{"compound": "wolframite-type GaTaO4", "system": "(0 0 1) surface, 9.9 Å film", "method": "HSE06 hybrid DFT", "surface energy σ [J/m^2]": 1.44}
{"compound": "chalcopyrite CdSnAs2", "system": "+3% uniaxial strain along [110]", "method": "PET-OMAD-S+D3(BJ) (machine-learned potential)", "lowest optical-branch frequency at the BZ center (negative for an imaginary mode) [1/cm]": 38.66}
{"compound": "ordered Hf0.5Zr0.5O2", "space_group": "Pc, #7", "system": "aluminum at the zirconium position neighboring tantalum at the hafnium position (AlZr–TaHf), an ordered alloy", "method": "HSE06 hybrid DFT", "E_bind (Al_{Zr}^0 + Ta_{Hf}^1+ ⇌ (Al_{Zr}–Ta_{Hf})^1+, isolated defects minus complex) [eV]": 0.21, "E_bind (Al_{Zr}^1- + Ta_{Hf}^1+ ⇌ (Al_{Zr}–Ta_{Hf})^0, isolated defects minus complex) [eV]": 0.34, "E_bind (Al_{Zr}^1- + Ta_{Hf}^0 ⇌ (Al_{Zr}–Ta_{Hf})^1-, isolated defects minus complex) [eV]": 0.07, "E_bind (Al_{Zr}^1- + Ta_{Hf}^1- ⇌ (Al_{Zr}–Ta_{Hf})^2-, isolated defects minus complex) [eV]": -0.01}
{"compound": "CsV3O8", "space_group": "P2_1/m, #11", "system": "electrons as charge carriers", "method": "HSE06+SOC", "thermoelectric power at 600 K and a carrier density of 1e+18 cm⁻³ [μV/K]": -697, "thermoelectric power at 600 K and a carrier density of 1e+19 cm⁻³ [μV/K]": -499, "thermoelectric power at 600 K and a carrier density of 1e+20 cm⁻³ [μV/K]": -301, "thermoelectric power at 600 K and a carrier density of 1e+21 cm⁻³ [μV/K]": -108}
{"compound": "CdGeTeO6", "space_group": "P-31c", "method": "r²SCAN shifted to the HSE06 gap", "no(589 nm)": 1.95, "refractive index n in the crystallographic c direction at λ = 589 nm": 1.89}
{"compound": "NiCrTiS4", "space_group": "Imma, #74", "system": "at 600 K", "method": "r2SCAN meta-GGA", "remark": "metallic, and in good metals electrons carry most of the heat; the lattice part leaves out scattering by electrons, so may be too high", "a-axis lattice thermal conductivity [W/(m·K)]": 3.0, "κL,b [W/(m·K)]": 3.8, "c-axis lattice thermal conductivity [W/(m·K)]": 2.7}
{"compound": "monoclinic ZrO2", "space_group": "P2_1/c, #14", "system": "strontium at the zirconium position neighboring hydrogen at an interstitial site (Sr_{Zr}–H_{i})", "method": "HSE06 hybrid DFT", "remark": "the host may rearrange around Sr_Zr–H_i(+1)", "trap level Et − Ev (1+/1−) [eV]": 1.10, "trap depth Ec − Et (1+/1−) [eV]": 4.11}
{"compound": "WMo2Se6", "space_group": "P-6m2, #187", "method": "GFN1-xTB (tight binding)", "remark": "doubtful: it relaxed to a cell whose proportions differ from the given one's by over 8%", "mean atomic volume [Å^3/atom]": 20.1}
{"compound": "TiTeS", "space_group": "P3m1, #156", "method": "r²SCAN+rVV10", "magnetization M [Bohr magnetons per atom]": 0.00}
{"compound": "BeSn2F6", "space_group": "C2/c, #15", "method": "r²SCAN+rVV10", "formation energy from the elements [eV/atom]": -2.80}
{"compound": "Na2AuBi", "space_group": "Cmcm, #63", "method": "r2SCAN meta-GGA", "G [GPa]": 13, "modulus of elasticity [GPa]": 34}
{"compound": "PdNiSn2", "space_group": "P4mm, #99", "method": "r2SCAN meta-GGA", "formation energy from the elements [eV/atom]": -0.19}
{"compound": "MgTa2S4", "space_group": "Imm2, #44", "system": "at 4 GPa", "method": "B3PW91", "calculated energy gap [eV]": 1.03}
{"compound": "ordered Rb2S0.5Se0.5", "space_group": "R-3m, #166", "method": "DFT-LDA", "calculated energy gap [eV]": 1.69}
{"compound": "Sc2ZrIr9", "space_group": "P4/mmm, #123", "method": "r2SCAN meta-GGA", "unscreened plasma energy of the conduction electrons [eV]": 5.86, "smallest principal Drude plasma energy ħω_p [eV]": 5.55, "energy of the lowest plasmon mode [eV]": 13.04, "negative of the ratio of the real to the imaginary part of the permittivity at 633 nm": 0.23, "solar absorptance αs (opaque) [%]": 34, "daylight transmission at 10 nm thickness [%]": 19}
{"compound": "shandite-type Ni3Pb2Se2", "method": "r2SCAN meta-GGA", "formation energy from the elements [eV/atom]": -0.27}